Simulation summary

r2SCAN run on Ca₂AlRuO₆ (space group C2/m, #12) finished: C46 = -3.0 GPa
r2SCAN run on Pu₂Mo₃Si₄ (space group P2₁/c, #14) finished: product of resistivity and electron mean free path along the least favourable axis = 38.1 ×10⁻¹⁶ Ω m², spin polarisation of the current = -19 %